Simulation summary

r²SCAN predicts that the Sr-Ag-Zn compound SrAg₉Zn₂ (space group I4₁/amd) has a hyperbolic bandwidth of 0.00 eV and a mean imaginary part of the interband dielectric function from 800 to 2500 nm of 55. r²SCAN predicts that IrCu3Zn (space group P21/m) has a hyperbolic bandwidth of 0.00 eV and a mean imaginary part of the interband dielectric function from 800 to 2500 nm of 44. r²SCAN gives the Sc-Mg-Ir-Au compound Sc₅Mg₂Ir₂Au (space group P4/mbm) a hyperbolic bandwidth of 0.00 eV and a mean imaginary part of the interband dielectric function from 800 to 2500 nm of 39. r²SCAN predicts that the Ni-Rh-Pd compound NiRhPd (space group I4mm) has a hyperbolic bandwidth of 0.00 eV and a mean imaginary part of the interband dielectric function from 800 to 2500 nm of 65. r²SCAN predicts that the yttrium ruthenium germanide Y₄RuGe₈ (space group Pmm2) has a hyperbolic bandwidth of 0.00 eV and a mean imaginary part of the interband dielectric function from 800 to 2500 nm of 38. r²SCAN+rVV10 predicts that 1T-molybdenum(IV) sulfide has a hyperbolic bandwidth of 0.00 eV and a mean imaginary part of the interband dielectric function from 800 to 2500 nm of 28. r²SCAN predicts that the Y-Ni-Pt compound Y₂NiPt (space group Amm2) has a hyperbolic bandwidth of 0.00 eV and a mean imaginary part of the interband dielectric function from 800 to 2500 nm of 29. r²SCAN gives the Ba-Au-Al-Sn compound Ba₂Au₃Al₄Sn (space group P-4m2) a hyperbolic bandwidth of 0.00 eV and a mean imaginary part of the interband dielectric function from 800 to 2500 nm of 35.